Ca₂MoO₄ [Pbca] was studied in r2SCAN+U (remark: without LO-TO splitting), where its highest phonon wavenumber at q = 0 (without LO–TO splitting) equals 740 cm-1.
Within DFT (r2SCAN), RbGaCr₂O₈ [C2/m] (remark: without LO-TO splitting) is found to have a highest phonon wavenumber at q = 0 (without LO–TO splitting) of 1038 cm-1.
Within DFT (PBEsol), rutile-type ZrO₂ [P4₂/mnm] (remark: without LO-TO splitting) is found to have a highest phonon wavenumber at q = 0 (without LO–TO splitting) of 768 cm-1. In experiments on ZrO2 (monoclinic, P21/c), the highest zone-centre phonon is 757 cm⁻¹ (highest Raman-active mode, Raman spectroscopy).
Within MACE-MPA-0 (machine-learned potential), HfFeRhIn [F-43m] (remark: without LO-TO splitting) is found to have a highest phonon wavenumber at q = 0 (without LO–TO splitting) of 180 cm-1.
Hf₂S [P6₃/mmc] was studied in DFT (r2SCAN) (remark: without LO-TO splitting), where its highest phonon wavenumber at q = 0 (without LO–TO splitting) equals 317 cm-1.
BeMgSi₂As₄ [I4̄2m] (lattice fixed to that of BeMgGe₂As₄) was studied in DFT (PBEsol) (remark: without LO-TO splitting), where its highest phonon wavenumber at q = 0 (without LO–TO splitting) equals 485 cm-1.
Within r2SCAN+rVV10, InMo₃Te₃ [P6₃/m] (remark: without LO-TO splitting) is found to have a highest phonon wavenumber at q = 0 (without LO–TO splitting) of 278 cm-1.
Within PET-OMat-S (machine-learned potential), SrCaFe₄Ge₄ [Cmmm] (remark: without LO-TO splitting) is found to have a highest phonon wavenumber at q = 0 (without LO–TO splitting) of 290 cm-1.
Within DFT (r2SCAN), Y₂TeH₄ [R3̄m] (lattice fixed to that of La₂TeH₄) (remark: without LO-TO splitting) is found to have a highest phonon wavenumber at q = 0 (without LO–TO splitting) of 922 cm-1.
Zn₂SSe [P4̄m2] (at 1.5 GPa) was studied in hybrid DFT (HSE06) (remark: without LO-TO splitting), where its highest phonon wavenumber at q = 0 (without LO–TO splitting) equals 324 cm-1.
Within DFT (r2SCAN), CdHgTe₂ [R3m] (remark: without LO-TO splitting) is found to have a highest phonon wavenumber at q = 0 (without LO–TO splitting) of 148 cm-1.
Within hybrid DFT (HSE06), GaAl₂BN₄ [Pm] (remark: without LO-TO splitting) is found to have a highest phonon wavenumber at q = 0 (without LO–TO splitting) of 920 cm-1.
Within MACE-MPA-0 (machine-learned potential), SrMg2As2O8 [R-3] (remark: without LO-TO splitting) is found to have a highest phonon wavenumber at q = 0 (without LO–TO splitting) of 857 cm-1.
Within HSEsol, BaAuSn [P6₃/mmc] (-0.75% (112̄0) biaxial strain) (remark: without LO-TO splitting) is found to have a highest phonon wavenumber at q = 0 (without LO–TO splitting) of 156 cm-1.
Al₅Sb₃Se₃ [Pmm2] was studied in r2SCAN+rVV10 (remark: without LO-TO splitting), where its highest phonon wavenumber at q = 0 (without LO–TO splitting) equals 414 cm-1.
Within DFT (PBEsol), Ag₂HgSnSTe₃ [Cm] (remark: without LO-TO splitting) is found to have a highest phonon wavenumber at q = 0 (without LO–TO splitting) of 288 cm-1.
TiV₂Ga₃ [Cmmm] was studied in DFT (PBEsol) (remark: without LO-TO splitting), where its highest phonon wavenumber at q = 0 (without LO–TO splitting) equals 314 cm-1.
HfIn₂Ga [I4̄m2] was studied in DFT (r2SCAN) (remark: without LO-TO splitting), where its highest phonon wavenumber at q = 0 (without LO–TO splitting) equals 176 cm-1.
MgHf2Ni4Al [P-3m1] was studied in MACE-MPA-0 (machine-learned potential) (remark: without LO-TO splitting), where its highest phonon wavenumber at q = 0 (without LO–TO splitting) equals 363 cm-1.
HfTi₂S₆ [P3̄1m] was studied in optPBE-vdW (remark: without LO-TO splitting), where its highest phonon wavenumber at q = 0 (without LO–TO splitting) equals 336 cm-1.
Within DFT (r2SCAN), BaSeO₃ [P2₁/m] (remark: without LO-TO splitting) is found to have a highest phonon wavenumber at q = 0 (without LO–TO splitting) of 803 cm-1.
Within HSE06+D3, Sb2S2Se [R-3m] (remark: without LO-TO splitting) is found to have a highest phonon wavenumber at q = 0 (without LO–TO splitting) of 291 cm-1.
Ti₂NbGe₂Si₄ [C222] was studied in DFT (PBEsol) (remark: without LO-TO splitting), where its highest phonon wavenumber at q = 0 (without LO–TO splitting) equals 399 cm-1.
Within PET-OMat-S (machine-learned potential), HgIn₄Bi₄Se [R3m] (remark: without LO-TO splitting) is found to have a highest phonon wavenumber at q = 0 (without LO–TO splitting) of 182 cm-1.
Within r2SCAN+rVV10, C₁₀H₁₂S₄ [P1̄] (remark: without LO-TO splitting) is found to have a highest phonon wavenumber at q = 0 (without LO–TO splitting) of 3134 cm-1.
Within DFT (PBEsol), Rb₂HgBr₃Cl [Cm] (remark: without LO-TO splitting) is found to have a highest phonon wavenumber at q = 0 (without LO–TO splitting) of 250 cm-1.
YTlSe₃ [R3m] was studied in MACE-MPA-0+D3(BJ) (machine-learned potential) (remark: without LO-TO splitting), where its highest phonon wavenumber at q = 0 (without LO–TO splitting) equals 211 cm-1.
ReNbB₂ [Amm2] was studied in DFT (PBEsol) (remark: without LO-TO splitting), where its highest phonon wavenumber at q = 0 (without LO–TO splitting) equals 702 cm-1.
Within MACE-MPA-0 (machine-learned potential), MgCd₅ZnTe₇ [R3m] (remark: without LO-TO splitting) is found to have a highest phonon wavenumber at q = 0 (without LO–TO splitting) of 242 cm-1.
Within SevenNet-l3i5 (machine-learned potential), LaPdAs [I4₁md] (remark: without LO-TO splitting) is found to have a highest phonon wavenumber at q = 0 (without LO–TO splitting) of 176 cm-1.
perovskite LaZrO₂N was studied in DFT (r2SCAN) (remark: without LO-TO splitting), where its highest phonon wavenumber at q = 0 (without LO–TO splitting) equals 765 cm-1.
Within DFT (PBEsol), Mg₂ZnCu₃ [R3̄m] (remark: without LO-TO splitting) is found to have a highest phonon wavenumber at q = 0 (without LO–TO splitting) of 308 cm-1.